At the r²SCAN level, SnSrS2F in P4/nmm shows a Fermi-level density of states g(E_F) in the presence of SOC of 0.18 per eV per atom.
According to r²SCAN, Sn2Ni9S2 in I-4m2 has a Fermi-level density of states g(E_F) in the presence of SOC of 0.54 per eV per atom.
At the r²SCAN level, SnPd4 in Fdd2 shows a Fermi-level density of states g(E_F) in the presence of SOC of 0.46 per eV per atom.
According to r²SCAN, Ca2Zn4SnGe3 in P-4m2 has a Fermi-level density of states g(E_F) in the presence of SOC of 0.15 per eV per atom.
According to r²SCAN, Sn5Co3Y2 in Cmc21 has a Fermi-level density of states g(E_F) in the presence of SOC of 0.55 per eV per atom.
At the r²SCAN level, AuNi3Si6 in R-3m shows a Fermi-level density of states g(E_F) in the presence of SOC of 0.15 per eV per atom.
At the r²SCAN level, SnAg4La5 in P4/mmm shows a Fermi-level density of states g(E_F) in the presence of SOC of 0.83 per eV per atom.
At the r²SCAN level, TaVMoRu in P4mm shows a Fermi-level density of states g(E_F) in the presence of SOC of 0.33 per eV per atom.
At the r²SCAN level, Ca4Ag3Au2 in P-3m1 shows a Fermi-level density of states g(E_F) in the presence of SOC of 0.43 per eV per atom.
At the r²SCAN level, Sn3LaBa in Cmcm shows a Fermi-level density of states g(E_F) in the presence of SOC of 0.46 per eV per atom.
At the r²SCAN level, Ba2CeThN4 in P2/m shows a Fermi-level density of states g(E_F) in the presence of SOC of 0.006 per eV per atom.
According to r²SCAN, Sc4C2TeS in P-6m2 has a Fermi-level density of states g(E_F) in the presence of SOC of 0.18 per eV per atom.
At the r²SCAN level, ScPa2B6C3 in P6/mmm shows a Fermi-level density of states g(E_F) in the presence of SOC of 0.50 per eV per atom.
According to r²SCAN+rVV10, Ag3TlBr2Cl6 in C2/m has a Fermi-level density of states g(E_F) in the presence of SOC of 0.15 per eV per atom.
At the r²SCAN level, Al2Au3Cu in C2/m shows a Fermi-level density of states g(E_F) in the presence of SOC of 0.28 per eV per atom.
According to r²SCAN, Al2Ir2FeCrTi2 in P-4m2 has a Fermi-level density of states g(E_F) in the presence of SOC of 0.22 per eV per atom and a cohesive energy including spin-orbit coupling of 5.41 eV/atom.
At the r²SCAN+rVV10 level, LaSbTe in P4/nmm shows a Fermi-level density of states g(E_F) in the presence of SOC of 0.23 per eV per atom.
According to r²SCAN, Pd4Pt2Sn in C2/m has a Fermi-level density of states g(E_F) in the presence of SOC of 0.59 per eV per atom.